Calculated properties

| compound | symmetry | method | result |
|---|---|---|---|
| monoclinic Sr2SnGeSe4 | No. 10 | r²SCAN+rVV10 | 4p orbital population per Se atom (occupied states) 4.9; occupied Se 4p band center relative to the valence band maximum -2.33 eV |
| NpSb2 | Cmce | r²SCAN+rVV10 | 6d orbital population per Np atom (occupied states) 2.4; 5f orbital population per Np atom (occupied states) 4.1; centre of gravity of the occupied Np 5f states with respect to the Fermi energy -0.81 eV; 5s orbital population per Sb atom (occupied states) 1.5; centre of gravity of the occupied Sb 5s states with respect to the Fermi energy -9.10 eV; 5p orbital population per Sb atom (occupied states) 3.3 |
| Zr2TiRh2In3 | Amm2 | r2SCAN meta-GGA | 5s orbital population per In atom (occupied states) 1.1; centre of gravity of the occupied In 5s states with respect to the Fermi energy -6.14 eV; 5p orbital population per In atom (occupied states) 2.3; centre of gravity of the occupied In 5p states with respect to the Fermi energy -2.97 eV |
| CsNa2Cu3As2 | R-3m | r2SCAN meta-GGA | 4p orbital population per As atom (occupied states) 4.4; occupied As 4p band center relative to the valence band maximum -2.35 eV |
| orthorhombic Ca2CuGeSi2 | No. 69 | r2SCAN meta-GGA | 3p orbital population per Si atom (occupied states) 3.5; centre of gravity of the occupied Si 3p states with respect to the Fermi energy -3.04 eV |
| tetragonal Ba2Ti2O5 | No. 123 | r²SCAN+U | 5p orbital population per Ba atom (occupied states) 5.9; centre of gravity of the occupied Ba 5p states with respect to the Fermi energy -13.20 eV; 3d orbital population per Ti atom (occupied states) 2.1; centre of gravity of the occupied Ti 3d states with respect to the Fermi energy -4.16 eV; 2p orbital population per O atom (occupied states) 5.0; centre of gravity of the occupied O 2p states with respect to the Fermi energy -4.93 eV |
| monoclinic Pb2IrF8 | No. 12 | r2SCAN meta-GGA | 2p orbital population per F atom (occupied states) 5.6; occupied F 2p band center relative to the valence band maximum -4.48 eV |
| hexagonal Mo4GaSnC2 | No. 187 | r2SCAN meta-GGA | 5s orbital population per Sn atom (occupied states) 1.3; centre of gravity of the occupied Sn 5s states with respect to the Fermi energy -8.10 eV; 5p orbital population per Sn atom (occupied states) 2.6; centre of gravity of the occupied Sn 5p states with respect to the Fermi energy -4.19 eV; 2p orbital population per C atom (occupied states) 3.1; centre of gravity of the occupied C 2p states with respect to the Fermi energy -5.61 eV |
| hexagonal Sc3Mg3Pd2 | No. 189 | r2SCAN meta-GGA | 3d orbital population per Sc atom (occupied states) 1.9; centre of gravity of the occupied Sc 3d states with respect to the Fermi energy -1.71 eV; 4d orbital population per Pd atom (occupied states) 9.3; centre of gravity of the occupied Pd 4d states with respect to the Fermi energy -3.67 eV |
| triclinic C14H10N2O9Re2 | No. 2 | r²SCAN+rVV10 | 2p orbital population per C atom (occupied states) 2.4; occupied C 2p band center relative to the valence band maximum -5.57 eV; 2p orbital population per O atom (occupied states) 4.4; occupied O 2p band center relative to the valence band maximum -6.28 eV |
| La2Ce2O7 | Fd-3m | r2SCAN meta-GGA | 5d orbital population per La atom (occupied states) 1.1; occupied La 5d band center relative to the valence band maximum -1.87 eV; 4f orbital population per La atom (occupied states) 0.2; occupied La 4f band center relative to the valence band maximum -0.88 eV; 5d orbital population per Ce atom (occupied states) 1.4; occupied Ce 5d band center relative to the valence band maximum -2.30 eV |
| orthorhombic Sc2ZrMoO8 | No. 65 | r2SCAN meta-GGA | 3d orbital population per Sc atom (occupied states) 1.1; occupied Sc 3d band center relative to the valence band maximum -2.77 eV; 4d orbital population per Zr atom (occupied states) 1.7; occupied Zr 4d band center relative to the valence band maximum -3.40 eV; 4d orbital population per Mo atom (occupied states) 3.3; occupied Mo 4d band center relative to the valence band maximum -4.69 eV |
| RuO3 | P6322 | r2SCAN meta-GGA | 4d orbital population per Ru atom (occupied states) 5.5; centre of gravity of the occupied Ru 4d states with respect to the Fermi energy -4.90 eV; 2p orbital population per O atom (occupied states) 4.6; centre of gravity of the occupied O 2p states with respect to the Fermi energy -3.84 eV |
| orthorhombic Ce2TeSe3 | No. 28 | r²SCAN+rVV10 | 5d orbital population per Ce atom (occupied states) 1.8; 4f orbital population per Ce atom (occupied states) 1.2; centre of gravity of the occupied Ce 4f states with respect to the Fermi energy -0.65 eV; 5s orbital population per Te atom (occupied states) 1.7; centre of gravity of the occupied Te 5s states with respect to the Fermi energy -11.60 eV; 5p orbital population per Te atom (occupied states) 4.0 |
| triclinic C10H40Mn2N10S6Sn2 | No. 2 | r²SCAN+rVV10 | 3p orbital population per S atom (occupied states) 4.8; occupied S 3p band center relative to the valence band maximum -2.51 eV |
| tetragonal FeRhNbO6 | No. 102 | r²SCAN+U | 3d orbital population per Fe atom (occupied states) 5.6; occupied Fe 3d band center relative to the valence band maximum -6.47 eV; 4d orbital population per Rh atom (occupied states) 6.9; occupied Rh 4d band center relative to the valence band maximum -3.37 eV; 4d orbital population per Nb atom (occupied states) 2.5; occupied Nb 4d band center relative to the valence band maximum -4.85 eV |
| Li2MgHfS4 | I-4m2 | r2SCAN meta-GGA | 5d orbital population per Hf atom (occupied states) 2.6; 3p orbital population per S atom (occupied states) 5.1; occupied S 3p band center relative to the valence band maximum -2.24 eV |
| triclinic C14H14MoO6 | No. 2 | r²SCAN+rVV10 | 2p orbital population per O atom (occupied states) 4.4; occupied O 2p band center relative to the valence band maximum -5.00 eV |
| monoclinic Mg4In5Sn2 | No. 10 | r2SCAN meta-GGA | 5s orbital population per In atom (occupied states) 1.3; centre of gravity of the occupied In 5s states with respect to the Fermi energy -5.23 eV; 5p orbital population per In atom (occupied states) 2.3; centre of gravity of the occupied In 5p states with respect to the Fermi energy -3.14 eV; 5s orbital population per Sn atom (occupied states) 1.6; centre of gravity of the occupied Sn 5s states with respect to the Fermi energy -7.12 eV |
| rhombohedral Cu3Cr8GeS16 | No. 160 | r2SCAN meta-GGA | 3d orbital population per Cu atom (occupied states) 9.6; centre of gravity of the occupied Cu 3d states with respect to the Fermi energy -2.03 eV; 3d orbital population per Cr atom (occupied states) 4.7; centre of gravity of the occupied Cr 3d states with respect to the Fermi energy -2.46 eV; 4s orbital population per Ge atom (occupied states) 1.3; centre of gravity of the occupied Ge 4s states with respect to the Fermi energy -11.06 eV |
| orthorhombic BaPa2F11 | No. 72 | r2SCAN meta-GGA | 5p orbital population per Ba atom (occupied states) 5.9; centre of gravity of the occupied Ba 5p states with respect to the Fermi energy -12.80 eV; 6d orbital population per Pa atom (occupied states) 1.2; centre of gravity of the occupied Pa 6d states with respect to the Fermi energy -7.10 eV; 5f orbital population per Pa atom (occupied states) 1.5; centre of gravity of the occupied Pa 5f states with respect to the Fermi energy -4.29 eV |
| monoclinic C3H2N2O3 | No. 14 | r²SCAN+rVV10 | 2p orbital population per N atom (occupied states) 3.9; occupied N 2p band center relative to the valence band maximum -5.74 eV |
| orthorhombic TaNb12Sn3 | No. 47 | r2SCAN meta-GGA | 5d orbital population per Ta atom (occupied states) 3.8; centre of gravity of the occupied Ta 5d states with respect to the Fermi energy -1.81 eV; 4d orbital population per Nb atom (occupied states) 4.3; centre of gravity of the occupied Nb 4d states with respect to the Fermi energy -1.81 eV; 5s orbital population per Sn atom (occupied states) 1.2; centre of gravity of the occupied Sn 5s states with respect to the Fermi energy -8.37 eV |
| tetragonal ScNi4Sn6 | No. 121 | r2SCAN meta-GGA | 3d orbital population per Sc atom (occupied states) 1.8; centre of gravity of the occupied Sc 3d states with respect to the Fermi energy -2.09 eV; 3d orbital population per Ni atom (occupied states) 9.0; centre of gravity of the occupied Ni 3d states with respect to the Fermi energy -2.44 eV; 5s orbital population per Sn atom (occupied states) 1.5; centre of gravity of the occupied Sn 5s states with respect to the Fermi energy -7.94 eV |
| triclinic C5H16CdCl2O9P2 | No. 2 | r²SCAN+rVV10 | 4d orbital population per Cd atom (occupied states) 10; occupied Cd 4d band center relative to the valence band maximum -5.51 eV; 1s orbital population per H atom (occupied states) 0.6; occupied H 1s band center relative to the valence band maximum -4.64 eV; 2p orbital population per C atom (occupied states) 3.0; occupied C 2p band center relative to the valence band maximum -3.98 eV |
| tetragonal Hf2Ru3Ga | No. 123 | r2SCAN meta-GGA | 5d orbital population per Hf atom (occupied states) 2.8; centre of gravity of the occupied Hf 5d states with respect to the Fermi energy -2.67 eV; 4d orbital population per Ru atom (occupied states) 7.4; centre of gravity of the occupied Ru 4d states with respect to the Fermi energy -2.25 eV; 4s orbital population per Ga atom (occupied states) 1.0; centre of gravity of the occupied Ga 4s states with respect to the Fermi energy -7.21 eV |
| trigonal Rb3TlZn2F8 | No. 164 | r2SCAN meta-GGA | 4p orbital population per Rb atom (occupied states) 6.0; occupied Rb 4p band center relative to the valence band maximum -9.27 eV; 6s orbital population per Tl atom (occupied states) 1.8; occupied Tl 6s band center relative to the valence band maximum -2.12 eV; 6p orbital population per Tl atom (occupied states) 0.4; occupied Tl 6p band center relative to the valence band maximum -3.95 eV |
| rhombohedral Bi6MnTe10 | No. 166 | r²SCAN+rVV10 | 6s orbital population per Bi atom (occupied states) 2.0; occupied Bi 6s band center relative to the valence band maximum -10.94 eV; 6p orbital population per Bi atom (occupied states) 2.6; 3d orbital population per Mn atom (occupied states) 5.3; occupied Mn 3d band center relative to the valence band maximum -3.47 eV; 5s orbital population per Te atom (occupied states) 1.9 |
| YSc2Cu4Si4 | Immm | r2SCAN meta-GGA | 3p orbital population per Si atom (occupied states) 3.4; centre of gravity of the occupied Si 3p states with respect to the Fermi energy -3.25 eV |
| orthorhombic AuBi | No. 63 | r2SCAN meta-GGA | 5d orbital population per Au atom (occupied states) 9.7; centre of gravity of the occupied Au 5d states with respect to the Fermi energy -4.67 eV; 6s orbital population per Bi atom (occupied states) 2.0; centre of gravity of the occupied Bi 6s states with respect to the Fermi energy -10.98 eV; 6p orbital population per Bi atom (occupied states) 3.2; centre of gravity of the occupied Bi 6p states with respect to the Fermi energy -3.30 eV |
| tetragonal MnNi2InN | No. 123 | r2SCAN meta-GGA | 5p orbital population per In atom (occupied states) 2.4; centre of gravity of the occupied In 5p states with respect to the Fermi energy -3.89 eV; 2p orbital population per N atom (occupied states) 4.3; centre of gravity of the occupied N 2p states with respect to the Fermi energy -6.24 eV |
| rhombohedral AlB | No. 160 | r2SCAN meta-GGA | 3p orbital population per Al atom (occupied states) 1.8; centre of gravity of the occupied Al 3p states with respect to the Fermi energy -5.15 eV; 2p orbital population per B atom (occupied states) 2.7; centre of gravity of the occupied B 2p states with respect to the Fermi energy -5.23 eV |